First-principles data

Within r²SCAN, monoclinic Lu₃HfV₄O₁₂ (P2₁/m) is found to have a volume of the conventional unit cell of 444.8 Å³, a number of formula units Z of 2 and a volume per atom of 11.12 Å³.
Within optB86b-vdW, monoclinic Cs₃KAg₂As₂ (Pm) is found to have a unit cell volume of 274.6 Å³ and a number of atoms in the cell of 8.
Within PBE+D3(BJ), cubic cesium tin bromide (Pm3̄m) is found to have a conventional cell volume (5 atoms) of 198.2 Å³.
Within GGA-PBE, tetragonal Na₃NiH₅ (P4/nmm) is found to have a cell volume (18 atoms) of 203.6 Å³.
orthorhombic Ag₃SiTe₄ (Pmn2₁) was studied in GGA-PBEsol, where its unit cell volume (Z = 2) equals 469.1 Å³.
Within HSE, CoGa2Se4 (I-42m) is found to have a cell volume V of 339.3 Å³, a number of atoms in the cell of 14 and a volume per atom of 24.23 Å³.
Within HSE06+D3, orthorhombic carbon diselenide (Pbcn) is found to have a unit cell volume of 407.1 Å³, a number of atoms in the cell of 12 and a volume per atom of 33.93 Å³.
Within HSE, orthorhombic TaRh₂ (Cmcm) is found to have a cell volume V of 178.5 Å³, a number of atoms in the cell of 12 and a volume per atom of 14.88 Å³.
tetragonal ScIrCo₂ (P4/mmm) was studied in r²SCAN (remark: doubtful: a missing or small moment may come from starting with too little spin, or none), where its unit cell volume equals 52.49 Å³, its number of atoms in the cell equals 4 and its volume per atom equals 13.12 Å³.
Within r²SCAN, rhombohedral Ti₄C₃Sb (R3̄m) is found to have a unit cell volume (hexagonal axes, 24 atoms) of 302.4 Å³ and a volume per atom of 12.60 Å³.
Within MACE-MPA-0 (machine-learned potential), tetragonal SrCuO₂ is found to have a cell volume of 54.36 Å³ and a number of formula units Z of 1.
Within r²SCAN, trigonal AlSiO₃ (P3̄1m) is found to have a unit cell volume (10 atoms) of 107.4 Å³.
hexagonal Mn₂Ge (P6₃/mmc) was studied in mBEEF (remark: doubtful), where its volume of the conventional unit cell (Z = 2) equals 81.36 Å³ and its volume per atom equals 13.56 Å³.
Within PET-MAD-S 1.6 (machine-learned potential), rhombohedral TaNb₅C₃ (R3) is found to have a unit-cell volume (hexagonal axes, Z = 3) of 380.5 Å³ and a volume per atom of 14.09 Å³.
orthorhombic In₄PAsSb₂ (Pmm2) was studied in GGA-PBEsol, where its unit-cell volume (8 atoms) equals 244.3 Å³.
Within GGA-PBEsol, hexagonal IrZnGa (P6̄2m) is found to have a conventional cell volume of 129.3 Å³ and a number of formula units Z of 3.
Within r²SCAN, cubic Ta₆SnSb (Pm3̄) is found to have a cell volume (Z = 1) of 147.4 Å³.
rhombohedral Nb₂CSb (R3̄m) was studied in r²SCAN, where its volume of the unit cell (hexagonal axes) equals 194.4 Å³ and its number of formula units Z equals 3.
Within HSE, Be2PH (R-3m) is found to have a unit cell volume (hexagonal axes, Z = 3) of 144.1 Å³ and a volume per atom of 12.01 Å³.
Within PBE+D3(BJ), hexagonal Mg₂AsTe₂ (P6₃/mmc) is found to have a volume of the unit cell (Z = 2) of 244.8 Å³.
TaAg2 (P6/mmm) was studied in r2SCAN+D3(BJ)+SOC, where its volume of the conventional unit cell equals 50.17 Å³ and its number of formula units Z equals 1.
orthorhombic ZrFeP (Pnma) was studied in r²SCAN, where its unit-cell volume (12 atoms) equals 174.7 Å³.
2H-CuInO2 (P63/mmc) was studied in GGA-PBE, where its conventional cell volume (Z = 2) equals 114.2 Å³ and its volume per atom equals 14.27 Å³.
Within PET-OMat-S (machine-learned potential), Ag2AuIn (Fm-3m) is found to have a unit cell volume (16 atoms) of 302.0 Å³.
Within r2SCAN+rVV10, orthorhombic RbKTe₂ (Pmc2₁) is found to have a unit-cell volume of 294.6 Å³ and a number of atoms in the cell of 8.
rutile hafnium oxide (P4₂/mnm) was studied in r²SCAN, where its unit-cell volume equals 74.38 Å³, its number of atoms in the cell equals 6 and its volume per atom equals 12.40 Å³.
tetragonal MnPtCu₂ (P4/mmm) was studied in r²SCAN, where its unit cell volume (4 atoms) equals 53.08 Å³ and its volume per atom equals 13.27 Å³.
triclinic Pb₂Cd₂SnSe₅ (P1̄) was studied in GGA-PBEsol, where its unit cell volume equals 507.9 Å³ and its number of atoms in the cell equals 20.
hexagonal LaYRu₆Si₄ (P6/mmm) was studied in GGA-PBEsol, where its volume of the unit cell (Z = 1) equals 192.5 Å³.
Within SOGGA, tetragonal Rb₂NbBr₄I₂ (I4/mmm) is found to have a volume of the conventional unit cell of 611.7 Å³ and a number of formula units Z of 2.
tetragonal K₄Cu₃O₂(BO₃) (P4̄) was studied in r2SCAN+U, where its cell volume V equals 931.8 Å³, its number of formula units Z equals 4 and its volume per atom equals 17.92 Å³.
Fr3C8 (R-3m) was studied in r2SCAN+rVV10, where its unit cell volume (hexagonal axes) equals 998.2 Å³ and its number of formula units Z equals 3.